Formula  Symmetry  Functional  Result
Ag3Ti2F14  P-1  r2SCAN+U  unit cell volume (Z = 1) 323.4 Å³
ordered CdSe0.125Te0.875  P-4m2  PBEsol+D3(BJ)  unit cell volume 517.7 Å³; number of atoms in the cell 16; volume per atom 32.36 Å³
VSiO3  R-3  r2SCAN+U  unit cell volume (hexagonal axes) 274.5 Å³; number of atoms in the cell 30; volume per atom 9.150 Å³
scheelite-type LuAsO4  -  PBE0  unit cell volume (Z = 4) 270.0 Å³
SrCaAuSb  F-43m  HSE06  unit cell volume 459.5 Å³; number of formula units Z 4
Na3TaSeS3  R3m  r2SCAN+rVV10  unit cell volume (hexagonal axes, Z = 3) 981.4 Å³
TaTe4  P4/mcc  r2SCAN  unit cell volume 303.8 Å³; number of atoms in the cell 10
La4C2N5  C2/m  r2SCAN  unit cell volume 319.4 Å³; number of atoms in the cell 22; volume per atom 14.52 Å³
ordered Mg0.25Zn0.125Cd0.625O  Pm  MACE-MPA-0+D3(BJ) (machine-learned potential)  unit cell volume (16 atoms) 235.5 Å³; volume per atom 14.72 Å³
Ga7Al24SbN32  Cm  r2SCANh  unit cell volume (128 atoms) 1376 Å³
BaCaSb2N2  P-4m2  r2SCAN  unit cell volume 132.2 Å³; number of formula units Z 1
LiNaZnS2  C2/c  SevenNet-0 (machine-learned potential)  unit cell volume 446.1 Å³; number of formula units Z 4
RhCu3  Cmmm  r2SCAN  unit cell volume 97.37 Å³; number of atoms in the cell 8
Cs3Pu(PO4)2  C2/m  r2SCAN+U  unit cell volume 517.7 Å³; number of formula units Z 2; volume per atom 18.49 Å³
Sr2SiS4  P21/m  r2SCAN+rVV10  unit cell volume 337.7 Å³; number of formula units Z 2
BaMgAu2Al2  P-3m1  r2SCAN  unit cell volume 139.1 Å³; number of formula units Z 1
Sr2NF  Fd-3m  r2SCAN  unit cell volume (Z = 16) 1206 Å³
SrCdSi  I-4m2  HSE06  unit cell volume 322.5 Å³; number of formula units Z 4
AuSbO2  P21/m  PBEsol  unit cell volume 126.4 Å³; number of formula units Z 2
rutile (TiO2)  -  PBE  unit cell volume 63.95 Å³; number of formula units Z 2
ordered In0.5Al0.5P0.5As0.5  Pmn21  PBEsol  unit cell volume (8 atoms) 192.5 Å³; volume per atom 24.06 Å³
NaYO2  R3m  HSE06  unit cell volume (hexagonal axes) 502.2 Å³; number of formula units Z 9
Zr3ZnN  Cmcm  r2SCAN  unit cell volume (Z = 4) 342.2 Å³
B31 NiSi  -  r2SCAN  unit cell volume (Z = 4) 95.13 Å³
Ba6Sr2Ca  P21/m  r2SCAN  unit cell volume (18 atoms) 1106 Å³
MgYZn2In  I-4m2  PBEsol  unit cell volume (Z = 2) 203.3 Å³
Y3Au3Sb4  I-43d  r2SCAN  unit cell volume (Z = 4) 972.4 Å³
LaSF  P-6m2  LDA  unit cell volume (Z = 1) 56.22 Å³; volume per atom 18.74 Å³
V3CN2  R32  PBE  unit cell volume (hexagonal axes) 158.8 Å³; number of atoms in the cell 18
ordered Mg0.5Hg0.25Cd0.25S  I-42m  HSE06  unit cell volume (16 atoms) 386.1 Å³
LiMn4O8  I41/a  r2SCAN+U  unit cell volume (Z = 8) 961.0 Å³; volume per atom 9.240 Å³
ordered Rb0.5K0.5Br  R-3m  LDA  unit cell volume (hexagonal axes, 12 atoms) 415.6 Å³; volume per atom 34.63 Å³